According to DFT-r2SCAN, Li2Sr6Cr2ON8 [P-1] has a ΔE_hull of 0.0 meV per atom, a cohesive energy of 4.51 eV atom⁻¹ and a ρ_calc of 4.48 g/cc. According to DFT-r2SCAN, Pt3Pd3Fe2 [Pmmm] has an average Bader volume of Fe of 10.1 Å^3, an average Bader volume of Pd of 14.8 Å^3 and an average Bader volume of Pt of 17.3 Å^3. According to r2SCAN+rVV10, a Zr4SrSe8(0001) slab [R-3m] (outermost layer half a layer of Sr, subsurface 4 Se) has an outward relaxation of surface Sr atoms relative to the slab center of -0.32 Å. According to r2SCAN+rVV10, C3H6N4O5 [P2_1/c] has an electron band mass of 8.90 m0. According to DFT-r2SCAN, Mg4Ag3Ga2 [C2/m] has a 4d orbital population per Ag atom (occupied states) of 9.8, a DOS-weighted average of E − E_F over occupied Ag 4d states of -5.41 eV, a 4s orbital population per Ga atom (occupied states) of 1.6, a DOS-weighted average of E − E_F over occupied Ga 4s states of -6.32 eV, a 4p orbital population per Ga atom (occupied states) of 3.4 and a DOS-weighted average of E − E_F over occupied Ga 4p states of -2.81 eV. According to DFT-r2SCAN, IrAgAsO6 [P-31c] has a percent a-axis strain at 1% volumetric strain of 0.07 and a percent change in lattice parameter c per 1% change in volume of 0.87. According to DFT-PBEsol, AgLiSO4 [I-4] has an electron band mass of 0.62 m0. At the DFT-r2SCAN level, a F-on-O substitution (site 1 of 2) in InNa5O4 [Pmmn] (1/16 substitution) shows a substitution energy of -0.60 eV.